[HSE06] MgHgTe2 (R3m): unit cell volume (hexagonal axes) = 414.2 Å³, number of formula units Z = 3, volume per atom = 34.52 Å³
[PBE0] F₆IK (#216): cell volume = 702.4 Å³, number of atoms in the cell = 32
[r2SCAN+rVV10] barium zinc sulfide (BaZnS₂) (#62): conventional cell volume = 390.9 Å³, number of atoms in the cell = 16
[MACE-MPA-0 (machine-learned potential)] scandium hafnium niobium germanide (Sc₂HfNbGe₂) (#115): conventional cell volume (6 atoms) = 118.5 Å³, volume per atom = 19.75 Å³
[r2SCAN] intermetallic Ta₄Ni (#87): volume of the unit cell (10 atoms) = 166.6 Å³, volume per atom = 16.66 Å³
[MACE-MPA-0 (machine-learned potential)] ordered Mg₀.₅Hg₀.₅Te₅ (#12): unit cell volume (24 atoms) = 818.5 Å³
[PBEsol] Co (#229): volume of the conventional unit cell = 21.15 Å³, number of atoms in the cell = 2
[r2SCAN+SOC] intermetallic Ti₃Ru (#123): unit cell volume (Z = 1) = 63.13 Å³
[r2SCAN] hafnium nitride (Hf₁₁N₁₂) (#2): cell volume V = 274.8 Å³, number of formula units Z = 1
[HSE06+D3(BJ)] C₂H₂N₂S₂ (#61): cell volume = 898.7 Å³, number of atoms in the cell = 64
[PBEsol] B2 AlRu: volume of the unit cell = 26.35 Å³, number of atoms in the cell = 2
[r2SCAN+rVV10] As₂S₂Se (#31): cell volume = 261.1 Å³, number of atoms in the cell = 10, volume per atom = 26.11 Å³
[optB88-vdW] As₂GeTe₄ (#166): unit cell volume (hexagonal axes) = 620.8 Å³, number of formula units Z = 3, volume per atom = 29.56 Å³
[rVV10] lutetium nitride (Lu₅N₄) (#166): unit cell volume (hexagonal axes) = 416.4 Å³, number of atoms in the cell = 27, volume per atom = 15.42 Å³
[r2SCAN+D3(BJ)] Mo₄SSe₇ (#156): unit-cell volume = 241.3 Å³, number of formula units Z = 1
[PET-MAD-S 1.6 (machine-learned potential)] Ag₂RaS₄Si (#23) (remark: doubtful): conventional cell volume (16 atoms) = 387.8 Å³, volume per atom = 24.24 Å³
[r2SCAN] Hf2WN2 (I4/mmm): conventional cell volume (10 atoms) = 127.2 Å³
[r2SCANh] CsFe₄KMnO₉ (#63): unit cell volume = 849.9 Å³, number of formula units Z = 4
[SevenNet-0 (machine-learned potential)] Ba₂BiMg₂OP (#8): unit cell volume = 394.9 Å³, number of atoms in the cell = 14
[r2SCAN] NaInSi2O6 (C2/c): unit cell volume = 466.0 Å³, number of formula units Z = 4
[PET-OMat-S (machine-learned potential)] B2 RhAl (Pm-3m): unit cell volume = 27.01 Å³, number of atoms in the cell = 2
[optB88-vdW] nickel indium tin oxide (NiIn₂SnO₆) (#187): unit cell volume (Z = 1) = 130.2 Å³
[r2SCAN] indium gallium nitride (InGa₃N₄) (#160): unit cell volume (hexagonal axes) = 297.3 Å³, number of formula units Z = 3, volume per atom = 12.39 Å³
[BEEF-vdW] CuC2NH2Br (P-1): unit cell volume (Z = 2) = 212.7 Å³
[PET-MAD-S 1.6+D3(BJ) (machine-learned potential)] Cd3Hg2S4Se (I-4m2): unit cell volume = 519.0 Å³, number of atoms in the cell = 20
[vdW-DF2] Ba2AlBiO6 (Fm-3m): unit cell volume = 588.1 Å³, number of formula units Z = 4
[PBEsol] Ni3Pd3Sn2 (P21/m): unit-cell volume = 227.0 Å³, number of atoms in the cell = 16
[r2SCAN+rVV10] C₄H₄O₄ (#14): unit cell volume = 433.4 Å³, number of atoms in the cell = 48, volume per atom = 9.030 Å³
[PBEsol] MnSe2 (Pa-3): unit cell volume (Z = 4) = 195.0 Å³
[rev-vdW-DF2] lithium molybdenum sulfide (Li₂MoS₄) (#121): unit cell volume = 332.1 Å³, number of formula units Z = 2
[r2SCAN] lithium scandium zirconium oxide (LiScZrO₄) (#29): unit cell volume = 327.9 Å³, number of atoms in the cell = 28, volume per atom = 11.71 Å³
[SevenNet-0 (machine-learned potential)] zinc tin sulfide (ZnSnS₃) (#148) (remark: doubtful: it relaxed to a cell whose proportions differ from the given one's by over 8%): unit cell volume (hexagonal axes) = 753.1 Å³, number of formula units Z = 6